{"compound": "trigonal Ag₅Bi₂O₆", "space_group": "P3̄1m", "method": "DFT-r2SCAN", "Ag 4d orbital occupancy per atom": 9.8, "mean energy of the filled silver 4d states measured from the Fermi level [eV]": -3.46, "Bi 6s orbital occupancy per atom": 1.7, "mean energy of the filled bismuth 6s states measured from the Fermi level [eV]": -8.99, "Bi 6p orbital occupancy per atom": 1.2, "mean energy of the filled bismuth 6p states measured from the Fermi level [eV]": -4.94}
{"compound": "orthorhombic CdMgZnO₃", "space_group": "Cmc2₁", "method": "DFT-r2SCAN", "hole effective mass mh* harmonically averaged over directions [m_e]": 0.852}
{"compound": "monoclinic Mg₁₇GaAl₁₁", "space_group": "Cm", "method": "DFT-r2SCAN", "average Bader volume of Mg [Å^3]": 8.3, "average Bader volume of Ga [Å^3]": 36.1, "average Bader volume of Al [Å^3]": 35.7}
{"compound": "orthorhombic PbMgSe₂", "space_group": "Pmmn", "method": "DFT (LDA)", "remark": "doubtful", "energy at which optical absorption first reaches 10 per micrometre [eV]": 1.448, "absorption index k at 589 nm": 1.800}
{"compound": "K2CdFeO4", "space_group": "I-4", "method": "DFT-HSE06", "calculated band gap [eV]": 2.62}
{"compound": "CaYMo2O8", "space_group": "I-4", "method": "r²SCAN+U", "formation enthalpy [eV/atom]": -2.76}
{"compound": "triclinic C₁₂H₁₂Br₂CdN₂O₂", "space_group": "P1̄", "method": "r²SCAN+rVV10", "bulk elastic modulus [GPa]": 22}
{"compound": "trigonal CaEu₂Po₃", "space_group": "P3̄m1", "method": "DFT-HSE06", "calculated band gap [eV]": 1.15}